When diffusion of O-site N via O vacancies in garnet Y3Al5O12 (q=+1) is calculated with RPA+ on r2SCAN's orbitals (remark: this method missed its lab check), the migration energy barrier for 3D percolation is 1.56 eV.